Computed values

| crystal | symmetry | method | result |
|---|---|---|---|
| ScZrAg<sub>6</sub> | C2/m | DFT-r2SCAN | cell volume V 291.8 Å³; number of formula units Z 2; volume per atom 18.24 Å³ |
| BaAu<sub>2</sub>Te<sub>2</sub> | I4/mmm | DFT (LDA) | cell volume V (Z = 2) 265.4 Å³ |